Simulation summary

Formula, Space group, Method, Result
CoPt3Cu3, "R3m, rhombohedral", EAM (force field), "cell volume V (hexagonal axes, Z = 3) 277.7 Å³"
ordered In0.2Ga0.8As0.6Sb0.4, "Cm, monoclinic", MACE-MPA-0 (machine-learned potential), cell volume V 546.3 Å³; number of atoms in the cell 20
C16 Zr2Ni, -, DFT (LDA), cell volume V (Z = 4) 205.8 Å³
WO3, Pbcn, DFT-r2SCAN, cell volume V (Z = 8) 430.9 Å³